Q: What does r2SCAN+rVV10 give for Cu in dilute solid solution in Y5In2Bi2 (Cmce, No. 64) (remark: it replaces In)?
A: The enthalpy of solution at saturation is 0.37 eV and the misfit volume ΔV is -10.7 Å³ per solute atom.

Task: estimate the r2SCAN result for YAgAuZn (F-43m).
Answer: CIE 1976 lightness 84, CIE 1976 a* coordinate -2, CIE b* 28 and C* 28

Q: What does r2SCAN+rVV10 give for Tl3Pb2PaS6 (C2/m, No. 12)?
A: The energy above the convex hull is 0.0 meV atom⁻¹, the E_coh is 4.19 eV per atom, the mass per unit volume is 7.31 g/cm3 and the heat of formation with spin-orbit effects included is -0.904 eV per atom.

Q: What does r2SCAN+rVV10 give for AgZn2AlTe4 (I-42m, No. 121)?
A: The mass per unit volume is 5.52 g/cm3, the E_compound − E_competing phases is 5 meV atom⁻¹ and the E_coh is 3.00 eV per atom.

Q: What does r2SCAN give for Sb2RuFeO6 (Cm, No. 8)?
A: The total magnetic moment per atom is 0.6 μB/atom.

Task: estimate the r2SCAN+U result for MnSn2O6 (P4_2/mnm, No. 136).
Answer: average vibrational frequency of the manganese atoms 337 cm^-1, average vibrational frequency of the tin atoms 212 cm^-1 and average vibrational frequency of the oxygen atoms 474 cm^-1

Task: estimate the B3LYP result for YIn(AsO4)2 (I-4m2, No. 119).
Answer: cell volume per atom 13 A^3/atom

Q: What does r2SCAN shifted to the HSE06 gap give for NaBaGaS3 (Pnma, No. 62)?
A: The RI at 589 nm (along a) is 2.22, the refractive index at 589 nm for light polarized along b is 2.15 and the nc(589 nm) is 2.21.

Task: estimate the SCAN result for copper zinc silicon selenide (P-42m, No. 111).
Answer: total magnetic moment per atom 0.0 μB/atom

Task: estimate the r2SCAN+SOC result for Zr2Ir3In2 (R-3m).
Answer: electronic DOS in a window of about ±0.4 eV centered on the Fermi energy 0.306 states/eV per atom

Task: estimate the HSE06 result for Ag4CoF7 (P-1, No. 2).
Answer: calculated smallest direct gap 1.69 eV

Task: estimate the r2SCAN result for Y2Rh6P (Fm-3m, No. 225).
Answer: imaginary part of the interband dielectric function at 0.5 eV 52, imaginary part of the interband dielectric function at 0.75 eV 28, imaginary part of the interband dielectric function at 1 eV 14, imaginary part of the interband dielectric function at 1.25 eV 19, imaginary part of the interband dielectric function at 1.5 eV 26 and imaginary part of the interband dielectric function at 2 eV 28

Q: What does r2SCAN+rVV10 give for Ca5Sb3 (P6_3/mcm, No. 193)?
A: The K0 is 41 GPa.

Q: What does r2SCAN give for Zr2NiAl3 (R-3m)?
A: The cell volume per atom is 17 A^3/atom.

Task: estimate the r2SCAN+rVV10 shifted to the HSE06 gap result for LiCuSn2Cl6 (R3, No. 146).
Answer: optical absorption edge at 1 μm⁻¹ (direct transitions only) 3.73 eV, calculated blueshift of the absorption onset from the bandgap 0.11 eV, optical absorption edge at 10 μm⁻¹ (direct transitions only) 4.38 eV, α_direct at λ = 589 nm 0.00 per μm and maximum theoretical PV efficiency for a 0.5-micrometer-thick absorber (direct absorption only) 0.5 %

Q: What does r2SCAN+rVV10 give for C28H38Cl2Cu2N2P2PtS2 (P-1, No. 2)?
A: The average Bader charge of N is -1.33 e, the average Bader charge of H is 0.07 e, the average Bader charge of Pt is 0.21 e, the average Bader charge of Cu is 0.65 e, the average Bader charge of C is -0.15 e and the average Bader charge of P is 2.01 e.

Q: What does r2SCAN with spin–orbit coupling give for C4H8Cl4O2Te (Cmcm, No. 63)?
A: The r2SCAN Eg w/ SOC is 2.74 eV.

Q: What does r2SCAN+rVV10 give for Na2CeNp2S6 (C2/m, No. 12)?
A: The NV (300 K) is 6.5e+20 per cm³, the ΔE to next VB (same spin) is 0.00 eV and the separation of the valence-band edges of the two spin channels is 1.67 eV.

Q: What does r2SCAN give for Ti3O5(SeO3) (P1, No. 1)?
A: The r2SCAN band gap without spin-orbit coupling is 2.86 eV.

Task: estimate the r2SCAN result for strontium disilicide (P-3m1, No. 164).
Answer: K0 60 GPa
In experiments on SrSi2 (SrSi2 type, P4332), the bulk modulus is 50.3 GPa.

Task: estimate the r2SCAN+rVV10 with HSE06 band edges result for the point defect Li_Zn in SrZn2Sb2 (P-3m1, No. 164).
Answer: acceptor ionization energy (0/1−) 0.01 eV and trap depth Ec − Et (0/1−) 0.36 eV

Task: estimate the HSE06 with spin–orbit coupling result for electrons in CaCuAs (P63/mmc).
Answer: maximum PF/τ at 300 K 25 ×10¹⁰ W/(m K² s), maximum PF/τ at 600 K 82 ×10¹⁰ W/(m K² s) and maximum PF/τ at 900 K 130 ×10¹⁰ W/(m K² s)

Task: estimate the r2SCAN+rVV10 result for silver subfluoride (01-11)/hexagonal zinc sulfide (10-10) (remark: this method failed a lab check: work of separation).
Answer: interfacial work of separation 1.09 J m-2

Q: What does rev-vdW-DF2 give for SnSc2Te4 (R3m, No. 160)?
A: The cell volume per atom is 30 A^3/atom.

Q: What does r2SCAN give for LaIrSnH2 (P6_3/mmc, No. 194)?
A: The total magnetic moment per atom is 0.1 μB/atom.

Task: estimate the r2SCAN result for La3Mg4Rh4 (Immm).
Answer: CIE 1976 lightness 81, CIE 1976 a* coordinate 1, CIE b* 3 and C* 3

Task: estimate the SevenNet-0 (machine-learned potential) result for Fe3GeO4 (I-42m, No. 121) (remark: not the ground state).
Answer: stiffness matrix element C11 136.4 GPa, stiffness matrix element C12 131.3 GPa, stiffness matrix element C13 131.4 GPa, stiffness matrix element C33 133.2 GPa and stiffness matrix element C44 -66.93 GPa

Q: What does r2SCAN give for KSbClF3 (Pbca, No. 61)?
A: The ε_inf is 2.73, the ionic part of the relative permittivity is 6.38, the refraction index is 1.65, the birefringence is 0.098, the normal-incidence reflectance below the band gap is 0.061 and the optical polarizability is 10.4 Å³ per formula unit.

Task: estimate the r2SCAN+D3(BJ)+SOC result for the neutral point defect Vac_La in LaRu2In2B (P4/mmm, No. 123) (24 atoms per supercell, pure elements as reference) (remark: doubtful: it includes the strain energy of another functional's geometry).
Answer: E_f 3.6 eV

Q: What does r2SCAN with spin–orbit coupling give for conduction electrons in Sr8P5F (I-4, No. 82)?
A: The thermoelectric power at 900 K and a carrier density of 1e+18 cm⁻³ is -553 μV/K, the thermoelectric power at 900 K and a carrier density of 1e+19 cm⁻³ is -357 μV/K, the thermoelectric power at 900 K and a carrier density of 1e+20 cm⁻³ is -178 μV/K and the thermoelectric power at 900 K and a carrier density of 1e+21 cm⁻³ is -51 μV/K.

Q: What does r2SCAN give for MnPd4In (P21/m)?
A: The calculated VBM–CBM gap is 0.0 eV.

Q: What does r2SCAN give for a (110)-oriented Cu2GeTeS2 surface (Imm2, No. 44) (a half layer of Te termination above Cu)?
A: The electron work function is 5.5 eV.